[DFT-r2SCAN] LiSr2(CN2)I3 (Fd-3m): electron effective mass = 0.66 m₀
[r2SCAN + spin-orbit coupling] ZrAs2 (Pnma), mobile electrons (remark: The undoped crystal's own electrons and holes change the coefficient by 10 μV/K or more up to 10²¹ per cm³ at 300 K, up to 10²¹ at 600 K and up to 10²¹ at 900 K, and the second set's often at heavier doping and lower temperature too. Those values hang on the overlap, and on giving electrons and holes the same relaxation time. r2SCAN can close a real gap. HSE06 gives these bands no gap): maximum S²σ/τ at 300 K = 2.5 ×10¹⁰ W/(m K² s), maximum S²σ/τ at 600 K = 7.8 ×10¹⁰ W/(m K² s), maximum S²σ/τ at 900 K = 13 ×10¹⁰ W/(m K² s)
[r2SCAN+rVV10] Pm-3m NbO(100) on Cmcm NiB(010): work of interfacial separation = 4.28 J m⁻², d_min (film–substrate) = 2.40 Å, contact potential across the interface = -2.15 eV
[DFT-HSE06] Li6Ba8Ca2NF23 (I4/mmm): calculated electronic band gap = 3.52 eV
[r2SCAN+rVV10] Pr2BC (C2/m): root mean square displacement (RMSD) of C along the crystallographic a axis at 298 K = 0.109 Å, rms displacement of C along the b axis at 298 K = 0.097 Å, rms thermal displacement of C atoms parallel to c at 298 K = 0.090 Å
[DFT-r2SCAN] Cs3AlO3 (P21/c): single-axis rms displacement u_rms (Cs, 298 K) = 0.159 Å, single-axis rms displacement u_rms (Al, 298 K) = 0.117 Å, single-axis rms displacement u_rms (O, 298 K) = 0.151 Å
[r2SCAN+rVV10 shifted to the HSE06 gap] Rb2NiWS4 (Fddd): refractive index for 589 nm light polarised parallel to the a-axis = 3.31, nb(589 nm) = 3.04, index of refraction along c at a wavelength of 589 nm = 2.65
[DFT-r2SCAN] MgAl2Si6O16 (P1): ∂Eg/∂p = 62.3 meV/GPa, calculated slope of Eg versus the natural logarithm of volume = -2.05 eV, calculated change in the smallest direct energy gap per unit volumetric strain = -2.09 eV, bulk modulus = 33.0 GPa
[DFT-r2SCAN] Ca3LaAu4 (Im-3m): electric field gradient (EFG) Vzz at calcium nuclei = 0.43 ×10²¹ V/m², Ca-site field-gradient asymmetry parameter = 0.00, modulus of the calcium nuclear quadrupole coupling e²Qq/h = 0.428 MHz, highest pure quadrupole resonance frequency of calcium = 0.092 MHz, electric field gradient (EFG) Vzz at lanthanum nuclei = 0.00 ×10²¹ V/m²
[DFT-r2SCAN] Ce2Co15Al2 (R-3m): mean Ce Bader volume = 18.2 Å^3, mean Co Bader volume = 13.1 Å^3, mean Al Bader volume = 7.3 Å^3
[r2SCANh] Zn15Ti16OsO48 (R3): enthalpy of formation = -2.64 eV atom⁻¹
[r2SCAN+U] Sr3Mn2O6 (R-3c): bulk modulus = 121 GPa
[r2SCAN shifted to the HSE06 gap + spin-orbit coupling] AgBiGe2O6 (C2/c): long-wavelength refractive index = 2.03, ion-clamped dielectric constant = 4.11, index of refraction at 589 nm = 2.10, long-wavelength birefringence = 0.021, 589 nm birefringence = 0.027, constringence = 20
[DFT (LDA)] Rb2VCl2Br4 (I4/mmm), spins 120° spiral: total magnetic moment per atom = 0.00 Bohr magnetons per atom
[DFT-r2SCAN] SrRuF6 (P-1): largest local spin moment inside an integration sphere = 1.16 μB
[DFT-r2SCAN] Ti3C2N (Immm): enthalpy of formation = -1.34 eV atom⁻¹